First-principles data

monoclinic Na2AcYTe2S2 (No. 10) by PET-OMat-S (machine-learned potential) (remark: doubtful: the cell and its end members may not have kept one structure) -> mixing energy relative to Na2AcYS4 and Na2AcYTe4 in the P2/m structure 69.87 meV/atom